DFT results

r2SCAN run on MgZr (P-3m1, No. 164) finished: unit cell volume (Z = 2) = 93.16 Å³
r2SCAN+rVV10 run on Sb(AsF6)(OH)Cl3 (Pnma, No. 62) finished: unit cell volume = 901.7 Å³, number of atoms in the cell = 52, volume per atom = 17.34 Å³
PBE run on NaCl-type erbium monoantimonide finished: volume of the conventional unit cell (Z = 4) = 243.5 Å³, volume per atom = 30.44 Å³
r2SCAN run on half-Heusler HfCoAs finished: volume of the unit cell = 192.0 Å³, number of atoms in the cell = 12
r2SCAN+SOC run on Mg3Pd4Zn2 (P-3m1, No. 164) finished: volume of the unit cell = 136.8 Å³, number of formula units Z = 1
PBEsol run on Au2GeSSe2 (Cmc21) finished: cell volume V (24 atoms) = 628.4 Å³
SevenNet-0 (machine-learned potential) run on K2O6BrCl (R3m, No. 160) finished: volume of the unit cell (hexagonal axes) = 557.5 Å³, number of formula units Z = 3, volume per atom = 18.58 Å³
HSE06 run on Ag2ZnGeS2Se2 (Fmm2, No. 42) finished: unit cell volume (Z = 4) = 747.4 Å³, volume per atom = 23.36 Å³